DFT results

Q: What does LDA give for Ru6Ag6CuNi3 (space group Fmm2, no. 42) (remark: doubtful: it includes the strain energy of another functional's geometry)?
A: The formation energy is 0.43 eV/atom.

Task: estimate the MACE-MPA-0 (machine-learned potential) result for Sc2GeTe (space group P3m1, no. 156).
Answer: volume 23.7 Å³/atom

Task: estimate the r2SCAN + SOC result for Cu2ZrTeS2 (space group C2/m, no. 12) (remark: The undoped crystal's own electrons and holes change the coefficient by 10 μV/K or more up to 10¹⁹ per cm³ at 600 K and up to 10¹⁹ at 900 K, and the second set's often at heavier doping and lower temperature too. Those values hang on the gap, and on giving electrons and holes the same relaxation time. r2SCAN usually makes a gap too narrow. HSE06 gives these bands a gap of 0.65 eV).
Answer: undoped Seebeck coefficient (third, 300 K) -394 μV/K, undoped Seebeck coefficient (third, 600 K) -288 μV/K and undoped Seebeck coefficient (third, 900 K) -232 μV/K

Task: estimate the r2SCAN result for Mg2CoAg (space group P4/mmm) (remark: doubtful: a missing or small moment may come from starting with too little spin, or none).
Answer: bulk modulus 86 GPa

Q: What does r2SCAN, harmonic give for Na6AgF12 (space group P-1, no. 2)?
A: The harmonic heat capacity per volume at 298 K by r2SCAN is 2.72 MJ/(m³·K).

Q: What does r2SCAN+rVV10 give for HgO2 (mercury peroxide) (space group C2/m, no. 12)?
A: The vibrational free energy (50 K) is 53 meV/atom, the vibrational free energy (100 K) is 49 meV/atom, the vibrational free energy (200 K) is 30 meV/atom, the vibrational free energy (298 K) is 3 meV/atom, the vibrational free energy (600 K) is -119 meV/atom and the vibrational free energy (1000 K) is -336 meV/atom.

Q: What does r2SCAN+U+rVV10 give for Bi2Sb3Te5 (space group Pm, no. 6)?
A: The bulk modulus is 36 GPa.

Task: estimate the r2SCAN+rVV10 result for P6_3/mmc TiSe (10-10) with a P-62m Pd2Ge (10-11) overlayer.
Answer: work of separation 1.65 J/m², shortest distance across 2.47 Å and contact potential 0.652 eV

Q: What does r2SCAN give for Mo2MnB2 (space group Immm, no. 71)?
A: The quadrupole coupling size (Mn) is 3.05 MHz, the highest NQR line (Mn) is 0.813 MHz, the field gradient Vzz (B) is -0.29 ×10²¹ V/m², the field gradient's asymmetry (B) is 0.42, the quadrupole coupling size (B) is 0.284 MHz and the highest NQR line (B) is 0.146 MHz.

Task: estimate the r2SCAN result for Tl2PbNpF8 (space group I-4m2, no. 119).
Answer: volume 18.0 Å³/atom

Task: estimate the PET-OMAD-S (machine-learned potential) result for a (100)-oriented Nb2Ti3C5 surface (space group C2/m, no. 12) (8.9 Å film).
Answer: surface energy 3.95 J/m2

Q: What does PET-OMAD-S (machine-learned potential) give for BiTeS (space group C2/m) (+3.6% uniaxial strain along [010], other dimensions held)?
A: The lowest optical phonon at the zone centre (negative if imaginary) is 25.35 cm⁻¹.

Task: estimate the r2SCAN+U result for Cr(SO4)2 (space group P1, no. 1).
Answer: shear modulus 25.4 GPa, Young's modulus 64.4 GPa, Poisson ratio 0.27, density 2.88 g/cm³, hydrostatic bulk modulus 46.2 GPa and universal anisotropy index 0.75

Q: What does r2SCAN give for Tm5S7 (space group C2/m, no. 12)?
A: The states at the Fermi level per eV per atom of its element (Tm 5d) is 0.22 and the states at the Fermi level per eV per atom of its element (S 3p) is 0.020.

Task: estimate the r2SCAN with HSE06 band edges result for a Mg-on-Zn antisite (Mg_Zn) in Mg2ZnSeS2 (space group Cmc2_1, no. 36) (in the growth that favours it most).
Answer: formation energy with Fermi level in mid gap -0.09 eV

Q: What does r2SCAN+rVV10 give for F-43m GaSb (110) with an I-42d ZnSnSb2 (110) overlayer?
A: The work of separation is 1.34 J/m², the shortest distance across is 2.59 Å and the interface dipole is 0.02 eV.